- AlBN2 [R3m]: GW (G0W0 from PBE) calculated min. direct gap 5.515 eV